{"compound": "TaW₂", "space_group": "No. 69", "method": "PET-MAD-S 1.6 (machine-learned potential)", "cell volume (Z = 4) [Å³]": 198.5, "volume per atom [Å³]": 16.54}
{"compound": "wurtzite-stannite Cu2CdGeS4", "space_group": "Pmn21", "method": "AM05", "cell volume V (Z = 2) [Å³]": 311.5, "volume per atom [Å³]": 19.47}